Simulation summary

formula & space group & method & result \\
\hline
C11H9ClN2O4 & P-1 & r2SCAN+rVV10 & formation energy relative to the convex hull 510 meV/atom; energy of cohesion 4.83 eV/atom; crystallographic density Dx 1.66 g/cm³ \\
Nb1 O6 Sn1 Ta1 & P-31c, trigonal & DFT (r2SCAN) & formation energy relative to the convex hull 96 meV/atom; energy of cohesion 6.42 eV/atom; crystallographic density Dx 6.44 g/cm³; SOC-corrected formation energy -2.564 eV/atom \\
Co1 Fe1 Li3 O5 & C2/m, monoclinic & r2SCAN+U & formation energy relative to the convex hull 21 meV/atom; crystallographic density Dx 4.33 g/cm³ \\
Au1 Br6 Pd2 & C2/m, monoclinic & r2SCAN+rVV10 & formation energy relative to the convex hull 84 meV/atom; energy of cohesion 2.63 eV/atom; crystallographic density Dx 5.40 g/cm³; SOC-corrected formation energy -0.229 eV/atom \\